Simulation summary

Sc₂UO₆ [P3̄1m, no. 162] | r²SCAN | unit cell volume (Z = 1): 112.4 Å³
Fe₃Co₂Ni [Cmmm, no. 65] | GGA-PBEsol | unit-cell volume: 131.4 Å³ | number of formula units Z: 2
ordered Rb₀.₅Na₀.₅AgSe [C2/m, no. 12] | HISS+SOC | cell volume V (12 atoms): 428.2 Å³ | volume per atom: 35.68 Å³
Sr₂Zn₃Ga₄Si [P4̄m2, no. 115] | GGA-PBEsol | cell volume (10 atoms): 198.1 Å³
NdCN₂F [Cmcm, no. 63] | GGA-PBEsol | volume of the unit cell: 246.2 Å³ | number of formula units Z: 4
GaAl₂As₃ [P31m, no. 157] | GFN1-xTB (tight binding) | unit cell volume (Z = 2): 268.9 Å³ | volume per atom: 22.41 Å³
Nb2Pd2SiGe [Pmn21] | r²SCAN | conventional cell volume: 185.6 Å³ | number of formula units Z: 2
CrIr₃ [Pm3̄m, no. 221] | MACE-MPA-0 (machine-learned potential) | conventional cell volume (Z = 1): 56.03 Å³
LuAg2 [P6/mmm] | HSE | volume of the unit cell (Z = 1): 64.39 Å³ | volume per atom: 21.46 Å³
Na2MgH4 [I4/mmm] | MACE-MPA-0 (machine-learned potential) | volume of the unit cell (Z = 2): 174.5 Å³
MgYIr₂Ga₂ [P3̄m1, no. 164] | SevenNet-0 (machine-learned potential) | unit-cell volume (Z = 1): 106.5 Å³ | volume per atom: 17.75 Å³
Ti₄CuRh [P4/mmm, no. 123] | GGA-PBEsol | unit-cell volume: 89.55 Å³ | number of atoms in the cell: 6